Calculated properties

We ran r2SCAN on the (110) surface of Mn3AlC (space group Pm-3m) (ending in half a plane of Mn over MnAlC) and found that its tensile surface stress averaged over directions is 1.5 N/m.

We ran r²SCAN+rVV10 on a (101)-oriented surface of BaTe2 (space group I4/mcm, no. 140) (Te-terminated, with Ba beneath) and found that its tensile surface stress averaged over directions is 0.4 N/m.

We ran r2SCAN on a (20-1)-oriented surface of V10Mn (space group C2/m, no. 12) (V-terminated, with V, V, V, V and Mn beneath) and found that its tensile surface stress averaged over directions is 1.9 N/m.

We ran r2SCAN on a (11-20)-oriented surface of Sc4IrZnGa2 (space group R-3m, no. 166) (Sc4IrZnGa2-terminated, with Sc4IrZnGa2 beneath) and found that its tensile surface stress averaged over directions is 1.7 N/m.

We ran r²SCAN+U on a (100)-oriented surface of K2NaMoF6 (space group Fm-3m, no. 225) (terminated by a half layer of K2F2, with NaMoF4 beneath) and found that its tensile surface stress averaged over directions is 0.1 N/m.

We ran r2SCAN on a (100)-oriented surface of Li2Ag4P6O18·2H2O (space group P-1, no. 2) (AgO2-terminated, with H beneath) and found that its tensile surface stress averaged over directions is 0.1 N/m.

When a (111)-oriented surface of CsCl-type PdBe (terminated by a half layer of Pd, with Be beneath) is calculated with r2SCAN, the tensile surface stress averaged over directions is 1.4 N/m.

When a (131)-oriented surface of LaY5Sb6 (space group C2/m, no. 12) (LaY5Sb6-terminated, with LaY5Sb6 beneath) is calculated with r²SCAN+rVV10, the tensile surface stress averaged over directions is 1.1 N/m.

When the (010) surface of β-Ga2Se3 (space group Cc) (ending in Se over GaSe) is calculated with r2SCAN, the tensile surface stress averaged over directions is -0.2 N/m.

We ran r2SCAN on a (010)-oriented surface of RbCuUS3 (space group Cmcm, no. 63) (Rb-terminated, with 2 S beneath) and found that its tensile surface stress averaged over directions is -0.1 N/m.

We ran r2SCAN on a (100)-oriented surface of Y5Ru2 (space group C2/c, no. 15) (Y-terminated, with Ru beneath) and found that its tensile surface stress averaged over directions is 1.3 N/m.

When a (101)-oriented surface of Pb(AsF6)F (space group P-1, no. 2) (F-terminated, with a half layer of F, a half layer of F, AsF, F and F beneath) is calculated with r²SCAN+rVV10, the tensile surface stress averaged over directions is 0.4 N/m.

When a (10-11)-oriented surface of Nb2AlC MAX phase (space group P63/mmc, no. 194) (terminated by a half layer of C, with Al beneath) is calculated with r2SCAN, the tensile surface stress averaged over directions is 1.1 N/m.

We ran r2SCAN on the (001) surface of TiFePt2 (space group I4/mmm) (ending in half a plane of Pt over TiFe) and found that its tensile surface stress averaged over directions is 1.7 N/m.

When a (110)-oriented surface of Sr3Al2P4 (space group C2/c, no. 15) (Sr-terminated, with P beneath) is calculated with r2SCAN, the tensile surface stress averaged over directions is 0.5 N/m.

We ran r2SCAN on a (100)-oriented surface of Nb2MoRh (space group P4/mmm, no. 123) (terminated by a half layer of MoRh, with 2 Nb beneath) and found that its tensile surface stress averaged over directions is 2.9 N/m.

We ran r2SCAN on a (010)-oriented surface of Ba2Pd5In4 (space group Fmmm, no. 69) (terminated by a half layer of Ba2Pd, with 2 In beneath) and found that its tensile surface stress averaged over directions is 1.0 N/m.

We ran r2SCAN on a (010)-oriented surface of Ti5NbO12 (space group C2/m, no. 12) (terminated by 3 O, with Ti5NbO6 beneath) and found that its tensile surface stress averaged over directions is 2.0 N/m.

We ran r2SCAN on a (001)-oriented surface of FeB (space group Cmcm, no. 63) (FeB-terminated, with FeB beneath) and found that its tensile surface stress averaged over directions is 3.6 N/m.

When a (100)-oriented surface of YPt3B (space group P4mm, no. 99) (terminated by a half layer of YPt, with Pt2B beneath) is calculated with r2SCAN, the tensile surface stress averaged over directions is 1.7 N/m.

We ran r2SCAN on a (121)-oriented surface of BaMn4O8 (space group I4/m, no. 87) (terminated by 3 O, with Mn beneath) and found that its tensile surface stress averaged over directions is 1.9 N/m.

We ran r²SCAN+rVV10 on the (110) surface of YZrSb (space group I4/mmm) (ending in half a plane of Zr over YSb) and found that its tensile surface stress averaged over directions is 1.0 N/m.

When a (001)-oriented surface of ZnMnSiO4 (space group Cmcm, no. 63) (terminated by a half layer of Mn, with O beneath) is calculated with r²SCAN+U, the tensile surface stress averaged over directions is 1.1 N/m.